Simulation summary

Crystal  Symmetry  Theory  Result
Ba3TiS5(001)/SiC(100) [F-43m] interface  -  r²SCAN+rVV10  minimum atom–atom distance between film and substrate 2.06 Å
monoclinic VBiO3  P21/c, monoclinic  r²SCAN+U  EFG Vzz (Bi) -15.2 ×10²¹ V/m²; asymmetry parameter of the electric field gradient at Bi 0.58; size of the Bi NMR quadrupolar coupling CQ 155 MHz; highest pure quadrupole resonance frequency of bismuth 25.2 MHz